Computed values

TaNb3Te8 (space group P-6m2); r2SCAN+rVV10; E_above_hull: 11 meV per atom; E_coh: 4.57 eV atom⁻¹; Fermi-level density of states: 0.45 per eV per atom; Sommerfeld constant without mass enhancement: 12.6 mJ/(mol K²); density ρ: 7.45 g/cc
ZnNi₅ (space group P6/mmm, No. 191); PBEsol+DMFT; γ: 81.12 mJ/(mol K²)
epsilon-Cu₁₅Si₄; r²SCAN; E_above_hull: 2 meV per atom; E_coh: 4.14 eV atom⁻¹; Fermi-level density of states: 0.20 per eV per atom; Sommerfeld constant without mass enhancement: 8.7 mJ/(mol K²); density ρ: 7.97 g/cc [lab value: density = 7.78 g/cm³ (cubic)]
Sc₅CCl₈ (space group C2/m, No. 12); r²SCAN; E_above_hull: 5 meV per atom; E_coh: 4.85 eV atom⁻¹; Fermi-level density of states: 0.31 per eV per atom; Sommerfeld constant without mass enhancement: 10.1 mJ/(mol K²); density ρ: 2.94 g/cc
V2Sn3S6Se4 (space group P3m1), +3% uniaxial strain along [11-20], other dimensions held; PBEsol+DMFT; γ: 95.00 mJ/(mol K²)
Ba₃Al₂Ge₂ (space group Immm, No. 71); r²SCAN; E_above_hull: 0.0 meV per atom; E_coh: 3.59 eV atom⁻¹; Fermi-level density of states: 0.37 per eV per atom; Sommerfeld constant without mass enhancement: 6.16 mJ/(mol K²); density ρ: 4.51 g/cc
LuOsB₂ (space group Pnma, No. 62); r²SCAN; E_above_hull: 0.0 meV per atom; E_coh: 6.89 eV atom⁻¹; Fermi-level density of states: 0.34 per eV per atom; Sommerfeld constant without mass enhancement: 3.16 mJ/(mol K²); density ρ: 13.5 g/cc; ΔEf with SOC: -0.687 eV atom⁻¹
CsBiSiS₄ (space group P2₁/c, No. 14); r2SCAN+rVV10; constant-volume heat capacity (Cv, 50 K): 60.2 J/(mol K); constant-volume heat capacity (Cv, 100 K): 102.2 J/(mol K); constant-volume heat capacity (Cv, 200 K): 140.7 J/(mol K); constant-volume heat capacity (Cv, 298 K): 156.1 J/(mol K); constant-volume heat capacity (Cv, 600 K): 169.4 J/(mol K); constant-volume heat capacity (Cv, 1000 K): 172.9 J/(mol K)
VTe₂ (space group R3m, No. 160); PBEsol+DMFT; γ: 19.263 mJ/(mol K²)
Mg₂InGa (space group P4/mmm, No. 123); r²SCAN; E_above_hull: 41 meV per atom; E_coh: 2.28 eV atom⁻¹; Fermi-level density of states: 0.33 per eV per atom; Sommerfeld constant without mass enhancement: 3.12 mJ/(mol K²); density ρ: 4.70 g/cc
PdSi₄P₄ (space group P1, No. 1); r²SCAN; constant-volume heat capacity (Cv, 50 K): 27.0 J/(mol K); constant-volume heat capacity (Cv, 100 K): 79.2 J/(mol K); constant-volume heat capacity (Cv, 200 K): 152.1 J/(mol K); constant-volume heat capacity (Cv, 298 K): 185.4 J/(mol K); constant-volume heat capacity (Cv, 600 K): 213.3 J/(mol K); constant-volume heat capacity (Cv, 1000 K): 220.5 J/(mol K)
Hf₂Zr₂Ni₂In₅ (space group P2/m, No. 10); r²SCAN; E_above_hull: 33 meV per atom; E_coh: 4.56 eV atom⁻¹; Fermi-level density of states: 0.46 per eV per atom; Sommerfeld constant without mass enhancement: 12.1 mJ/(mol K²); density ρ: 9.24 g/cc; ΔEf with SOC: -0.432 eV atom⁻¹
Ta4ZnSi (space group I422); r²SCAN; E_above_hull: 12 meV per atom; E_coh: 6.69 eV atom⁻¹; Fermi-level density of states: 0.52 per eV per atom; Sommerfeld constant without mass enhancement: 7.38 mJ/(mol K²); density ρ: 13.93 g/cc; ΔEf with SOC: -0.367 eV atom⁻¹
PtAl4B (space group I41/amd); r²SCAN; E_above_hull: 19 meV per atom; E_coh: 4.86 eV atom⁻¹; Fermi-level density of states: 0.31 per eV per atom; Sommerfeld constant without mass enhancement: 4.44 mJ/(mol K²); density ρ: 5.74 g/cc; ΔEf with SOC: -0.487 eV atom⁻¹
Ba₂CuAl₄Si₃ (space group P-4m2, No. 115); r²SCAN; E_above_hull: 105 meV per atom; E_coh: 3.90 eV atom⁻¹; Fermi-level density of states: 0.27 per eV per atom; Sommerfeld constant without mass enhancement: 6.4 mJ/(mol K²); density ρ: 4.13 g/cc
TaB₂ (space group Pmmn, No. 59); PBEsol; lowest optical phonon frequency at Γ (imaginary shown as negative): 143.5 1/cm; coefficient of linear expansion at 300 K averaged over the three principal axes: 4.541 ×10⁻⁶ K⁻¹; Gruneisen gamma at 300 K: 1.234; Cp at 300 K: 53.31 J/(mol K); entropy at 298.15 K: 49.02 J/(mol K) [lab value: TaB2 (P6/mmm): linear thermal expansion coefficient = 8.2 10⁻⁶/K, standard entropy = 44.4 J/(mol K) (298 K); TaB2 (hexagonal, P6/mmm): heat capacity = 48.1 J/(mol K) (298 K)]
NbC₂ (space group P6/mmm, No. 191); PBEsol+DMFT; γ: 3.411 mJ/(mol K²)
CsCe₂S₆ (space group Amm2, No. 38); r2SCAN+rVV10; E_above_hull: 0.0 meV per atom; E_coh: 4.82 eV atom⁻¹; Fermi-level density of states: 0.53 per eV per atom; Sommerfeld constant without mass enhancement: 11.16 mJ/(mol K²); density ρ: 4.00 g/cc
SrPt₄Sn₁₂ (space group Im-3, No. 204); r²SCAN; E_above_hull: 3 meV per atom; E_coh: 4.16 eV atom⁻¹; Fermi-level density of states: 0.45 per eV per atom; Sommerfeld constant without mass enhancement: 17.9 mJ/(mol K²); density ρ: 8.92 g/cc; ΔEf with SOC: -0.410 eV atom⁻¹
ScPt₃Al₂ (space group P6₃/mmc, No. 194); r²SCAN; E_above_hull: 0.0 meV per atom; E_coh: 5.95 eV atom⁻¹; Fermi-level density of states: 0.24 per eV per atom; Sommerfeld constant without mass enhancement: 3.36 mJ/(mol K²); density ρ: 11.88 g/cc; ΔEf with SOC: -1.221 eV atom⁻¹
AuSbF6 (space group P-1); a learned potential, harmonic, at constant volume, without any electrons' part, on a structure that the potential relaxed and DFT didn't; lattice specific heat Cv at 298 K (harmonic phonons, ML potential): 162.4 J/(mol K)
marcasite-type OsSb₂, element: Sb; PBEsol, harmonic; top-to-bottom frequency ratio of the lowest-lying gap in the PBEsol phonon spectrum (1 when there is no gap): 1; PBEsol zero-point energy: 28.7 meV per atom; PBEsol vibrational entropy S_vib at 298 K: 103.5 J/(mol K); phonon band centre of the Sb sublattice (DFT-PBEsol): 159 1/cm; PBEsol average force constant of antimony: 200 N/m; DFT-PBEsol per-axis ⟨u²⟩^(1/2) of Sb at T = 0 K: 0.0318 Å
TiPtSe₄ (space group P-3m1, No. 164), constrained to the TiPtS₄ lattice; PBEsol+DMFT; γ: 3.528 mJ/(mol K²)
WIr₂ (space group Cmcm, No. 63); r²SCAN; E_above_hull: 100 meV per atom; E_coh: 7.67 eV atom⁻¹; Fermi-level density of states: 0.59 per eV per atom; Sommerfeld constant without mass enhancement: 4.20 mJ/(mol K²); density ρ: 21.44 g/cc; ΔEf with SOC: -0.259 eV atom⁻¹
CoPtAl6 (space group R3m), on the lattice of CoNiAl6; PBEsol+DMFT; γ: 14.680 mJ/(mol K²)
Sr₆RhPt (space group Amm2, No. 38); r2SCAN+rVV10; E_above_hull: 18 meV per atom; E_coh: 3.28 eV atom⁻¹; Fermi-level density of states: 0.60 per eV per atom; Sommerfeld constant without mass enhancement: 11.20 mJ/(mol K²); density ρ: 4.62 g/cc; ΔEf with SOC: -0.315 eV atom⁻¹
RbMo(SO₄)₂ (space group P-3, No. 147); r2SCAN+U; constant-volume heat capacity (Cv, 50 K): 53 J/(mol K); constant-volume heat capacity (Cv, 100 K): 101 J/(mol K); constant-volume heat capacity (Cv, 200 K): 160 J/(mol K); constant-volume heat capacity (Cv, 298 K): 198 J/(mol K); constant-volume heat capacity (Cv, 600 K): 257 J/(mol K); constant-volume heat capacity (Cv, 1000 K): 282 J/(mol K)
Ti₈CoPd₃ (space group P4/mmm, No. 123); r²SCAN; E_above_hull: 7 meV per atom; E_coh: 4.94 eV atom⁻¹; Fermi-level density of states: 0.61 per eV per atom; Sommerfeld constant without mass enhancement: 17.2 mJ/(mol K²); density ρ: 6.77 g/cc
Li₄Be₃(PO₄)₃Br sodalite; r²SCAN; constant-volume heat capacity (Cv, 50 K): 39 J/(mol K); constant-volume heat capacity (Cv, 100 K): 113 J/(mol K); constant-volume heat capacity (Cv, 200 K): 253 J/(mol K); constant-volume heat capacity (Cv, 298 K): 350 J/(mol K); constant-volume heat capacity (Cv, 600 K): 488 J/(mol K); constant-volume heat capacity (Cv, 1000 K): 538 J/(mol K)
BaCaTaNbO₆ (space group F-43m, No. 216), uniaxially strained by +3% along [001]; PBEsol+DMFT; γ: 9.11 mJ/(mol K²)
MoFeP (space group Pnma); r²SCAN; E_above_hull: 16 meV per atom; E_coh: 5.02 eV atom⁻¹; Fermi-level density of states: 0.37 per eV per atom; Sommerfeld constant without mass enhancement: 2.61 mJ/(mol K²); density ρ: 8.48 g/cc
Ba₄GdPt₃O₁₂ (space group C2/m, No. 12); r²SCAN; E_above_hull: 7 meV per atom; E_coh: 5.26 eV atom⁻¹; Fermi-level density of states: 0.38 per eV per atom; Sommerfeld constant without mass enhancement: 18.0 mJ/(mol K²); density ρ: 8.07 g/cc; ΔEf with SOC: -2.115 eV atom⁻¹